Calculated properties

| Formula | Symmetry | System | lab value | Theory | Result |
|---|---|---|---|---|---|
| PtS$_{6}$V$_{2}$ | C2/m, no. 12 | +1% uniaxial strain along [010] | - | PBEsol+DMFT | electronic heat capacity coefficient γ 5.265 mJ/(mol K²) |
| PSbY$_{2}$ | R-3m, no. 166 | - | - | r2SCAN+rVV10 | energy above hull 38 meV/atom; cohesive energy 5.36 eV/atom; states at Fermi level 0.13 per eV per atom; unenhanced Sommerfeld coefficient 1.20 mJ/(mol K²); density 5.29 g/cm³; formation energy with spin-orbit coupling -1.609 eV/atom |
| Cu$_{6}$GeMoS$_{8}$ | P6$_{3}$mc, no. 186 | - | - | DFT (r2SCAN) | vibrational entropy (50 K) 48 J/(mol K); vibrational entropy (100 K) 149 J/(mol K); vibrational entropy (200 K) 334 J/(mol K); vibrational entropy (298 K) 469 J/(mol K); vibrational entropy (600 K) 733 J/(mol K); vibrational entropy (1000 K) 933 J/(mol K) |
| Mn3CoRu2As3 | Amm2 | - | - | DFT (r2SCAN) | energy above hull 30 meV/atom; cohesive energy 4.30 eV/atom; states at Fermi level 0.38 per eV per atom; unenhanced Sommerfeld coefficient 8.10 mJ/(mol K²); density 8.46 g/cm³ |
| CaCu$_{2}$LaO$_{5}$ | P4/mmm, no. 123 | - | - | DFT (r2SCAN) | energy above hull 57 meV/atom; cohesive energy 5.21 eV/atom; states at Fermi level 0.07 per eV per atom; unenhanced Sommerfeld coefficient 1.44 mJ/(mol K²); density 6.20 g/cm³ |
| Co$_{3}$InLa$_{3}$ | Cmcm, no. 63 | - | - | DFT (r2SCAN) | energy above hull 142 meV/atom; cohesive energy 4.15 eV/atom; states at Fermi level 0.73 per eV per atom; unenhanced Sommerfeld coefficient 12.11 mJ/(mol K²); density 7.26 g/cm³ |
| TaNb3Ir5 | Imm2 | - | - | PBEsol+DMFT | electronic heat capacity coefficient γ 12.321 mJ/(mol K²) |
| B19 MoRh | Pmma | - | - | PET-OMAD-S (machine-learned potential) | lowest optical phonon at the zone centre (negative if imaginary) 86.99 cm⁻¹; mean linear thermal expansion coefficient at 300 K 8.640 10⁻⁶/K; mean Grüneisen parameter at 300 K 2.343; heat capacity at constant pressure at 300 K 47.88 J/(mol K); entropy at 298.15 K 62.40 J/(mol K) |
| Ga$_{4}$La$_{3}$Si$_{2}$ | C2/m, no. 12 | - | - | DFT (r2SCAN) | energy above hull 0.0 meV/atom; cohesive energy 4.44 eV/atom; states at Fermi level 0.30 per eV per atom; unenhanced Sommerfeld coefficient 6.30 mJ/(mol K²); density 6.06 g/cm³ |
| GaP$_{2}$Sc$_{6}$Se$_{3}$ | C2/m, no. 12 | - | - | DFT (r2SCAN) | energy above hull 49 meV/atom; cohesive energy 5.07 eV/atom; states at Fermi level 0.30 per eV per atom; unenhanced Sommerfeld coefficient 8.5 mJ/(mol K²); density 4.41 g/cm³ |
| GeHf$_{2}$NiTe$_{5}$ | R-3m, no. 166 | - | - | PET-OMat, harmonic, at constant volume, on a structure that the potential relaxed and DFT didn't | harmonic heat capacity at 298 K by a learned potential 217.8 J/(mol K) |
| Hf$_{2}$NTi | Immm, no. 71 | - | - | PBEsol+DMFT | electronic heat capacity coefficient γ 5.312 mJ/(mol K²) |
| BaPt3O6 | Cmmm | - | - | DFT-PBEsol | lowest optical phonon at the zone centre (negative if imaginary) 74.26 cm⁻¹; mean linear thermal expansion coefficient at 300 K 5.333 10⁻⁶/K; mean Grüneisen parameter at 300 K 1.127; heat capacity at constant pressure at 300 K 197.3 J/(mol K); entropy at 298.15 K 216.7 J/(mol K) |
| rhodochrosite (manganous carbonate) (MnCO3) | R-3c | - | standard entropy = 23.9 cal/(mol K) (rhodochrosite, 298.15 K) | r2SCAN+U | vibrational entropy (50 K) 4.0 J/(mol K); vibrational entropy (100 K) 20.0 J/(mol K); vibrational entropy (200 K) 55.0 J/(mol K); vibrational entropy (298 K) 83.5 J/(mol K); vibrational entropy (600 K) 147.5 J/(mol K); vibrational entropy (1000 K) 203.5 J/(mol K) |
| MnPtSbO6 | C2/c | - | - | r2SCAN+U | vibrational entropy (50 K) 8.1 J/(mol K); vibrational entropy (100 K) 33.3 J/(mol K); vibrational entropy (200 K) 94.5 J/(mol K); vibrational entropy (298 K) 152.1 J/(mol K); vibrational entropy (600 K) 283.5 J/(mol K); vibrational entropy (1000 K) 392.4 J/(mol K) |
| Tl3AmS3 | P21/m | - | - | r2SCAN+rVV10 | energy above hull 4 meV/atom; cohesive energy 3.71 eV/atom; states at Fermi level 0.39 per eV per atom; unenhanced Sommerfeld coefficient 6.44 mJ/(mol K²); density 7.76 g/cm³; formation energy with spin-orbit coupling -0.969 eV/atom |